compound  symmetry  measured  functional  remark  result
rhombohedral YHIBr  No. 160  -  r2SCAN+rVV10  -  distance to the convex hull 7 meV/atom; cohesive energy per atom 3.97 eV/atom; calculated density 5.06 g/cm³; spin-orbit-corrected formation energy per atom -1.561 eV/atom
monoclinic VP₄O₁₂  No. 15  -  r2SCAN+U  -  distance to the convex hull 38 meV/atom; calculated density 2.94 g/cm³
NaMnPdO4  Imma  -  r2SCAN+U  -  distance to the convex hull 73 meV/atom; calculated density 4.96 g/cm³
NiCo2O4  Imma  NiCo2O4 (spinel, Fd-3m): density = 6.015 g/cm³ (X-ray density)  r2SCAN+U  -  distance to the convex hull 20 meV/atom; calculated density 6.10 g/cm³
ZnSiTeO6  P-31c  -  DFT-r2SCAN  -  distance to the convex hull 62 meV/atom; cohesive energy per atom 4.61 eV/atom; calculated density 5.72 g/cm³; spin-orbit-corrected formation energy per atom -1.774 eV/atom
triclinic C₁₈H₁₆S₂  No. 2  -  r2SCAN+rVV10  -  distance to the convex hull 124 meV/atom; cohesive energy per atom 5.08 eV/atom; calculated density 1.48 g/cm³
trigonal thallium indium protactinium bromide TlInPaBr₆  No. 163  -  r2SCAN+rVV10  -  distance to the convex hull 44 meV/atom; cohesive energy per atom 3.60 eV/atom; calculated density 4.92 g/cm³; spin-orbit-corrected formation energy per atom -1.274 eV/atom
monoclinic Bi₂Ge₂O₇  No. 12  -  DFT-r2SCAN  -  distance to the convex hull 48 meV/atom; cohesive energy per atom 4.51 eV/atom; calculated density 6.91 g/cm³; spin-orbit-corrected formation energy per atom -1.487 eV/atom
PmCuMgSe3  P21/m  -  DFT-r2SCAN  4f levels left out  distance to the convex hull 13 meV/atom; calculated density 5.86 g/cm³
monoclinic cesium iron scandium fluoride CsFeScF₆  No. 5  -  r2SCAN+U  -  distance to the convex hull 33 meV/atom; calculated density 3.35 g/cm³
monoclinic SiP₂O₇  No. 14  density = 3.046 g/cm³ (AIII, monoclinic, single crystal, X-ray density, X-ray diffraction)  DFT-r2SCAN  -  distance to the convex hull 63 meV/atom; cohesive energy per atom 5.58 eV/atom; calculated density 3.56 g/cm³
tetragonal sodium lutetium palladium fluoride NaLuPd₂F₈  No. 97  -  DFT-r2SCAN  -  distance to the convex hull 30 meV/atom; cohesive energy per atom 4.37 eV/atom; calculated density 6.03 g/cm³